{"compound": "PbCoF4", "space_group": "I4_1/a", "method": "HSE", "sizes of the largest moments within atomic spheres (Co) [μB]": 2.59}
{"compound": "SrCoCl4", "space_group": "I4_1/a", "method": "HSE", "sizes of the largest moments within atomic spheres (Co) [μB]": 2.63}
{"compound": "K2V3Br8", "space_group": "C2/m", "method": "HSE", "sizes of the largest moments within atomic spheres (V) [μB]": 2.59}
{"compound": "KLiMn(CO3)(PO4)", "space_group": "P21", "method": "HSE", "sizes of the largest moments within atomic spheres (Mn) [μB]": 3.30}
{"compound": "PdAuO2", "space_group": "P6_3/mmc", "method": "HSE", "sizes of the largest moments within atomic spheres (Pd) [μB]": 0.71}
{"compound": "BiFe2SnO6", "space_group": "P1", "method": "HSE", "sizes of the largest moments within atomic spheres (Fe) [μB]": 3.95, "sizes of the largest moments within atomic spheres (O) [μB]": 0.10}
{"compound": "PbCrNbO6", "space_group": "P-31c", "method": "HSE", "sizes of the largest moments within atomic spheres (Cr) [μB]": 2.40}
{"compound": "WMo2Cl12", "space_group": "P-31m", "method": "HSE", "sizes of the largest moments within atomic spheres (Mo) [μB]": 2.07}
{"compound": "Ac2MgRhO6", "space_group": "P21/c", "method": "HSE", "sizes of the largest moments within atomic spheres (Rh) [μB]": 0.57}
{"compound": "InCrBr2Cl", "space_group": "P4/mmm", "method": "HSE", "sizes of the largest moments within atomic spheres (Cr) [μB]": 3.52}
{"compound": "LiMn(PO4)F", "space_group": "P-1", "method": "HSE", "sizes of the largest moments within atomic spheres (Mn) [μB]": 3.37}
{"compound": "Nd2CoMnO6", "space_group": "P21/c", "method": "HSE", "remark": "4f moments left out", "sizes of the largest moments within atomic spheres (Mn) [μB]": 2.75, "sizes of the largest moments within atomic spheres (Co) [μB]": 2.56}